Computed values

compound & space group & theory & computed smallest direct band-gap energy Eg,dir [eV] \\
\hline
Be4ZnMgN4 & R3m & HSE06 & 3.83 \\